Simulation summary

[DD-RSH-CAM] SrMg3SiN4 (No. 88), N monovacancy, frac. coords [0.05, 0.08, 0.2], Wyckoff symbol 16f (remark: further charges may be stable): transition level above valence band (0/-1) = 4.39 eV, transition level below conduction band (0/-1) = 0.02 eV
[r2SCAN meta-GGA] LaNi2Al (P63/mmc): resistivity times mean free path along worst axis = 16.2 ×10⁻¹⁶ Ω m²
[r2SCAN+rVV10] Au(111)/ZrSiO4(101) (zircon type) (remark: this method failed a lab check: a work of adhesion's change between two substrates): work of separation = 0.89 J/m², work of adhesion (at most twice the metal's surface energy) = 0.89 J/m², contact angle = 106 degrees
[r2SCAN with spin–orbit coupling] AgNbO(SeO3)2 (Cmcm) (remark: The holes are so heavy that they may hop rather than move in bands, which the calculation assumes): undoped carriers of each sign (900 K) = 2.5e+16 per cm³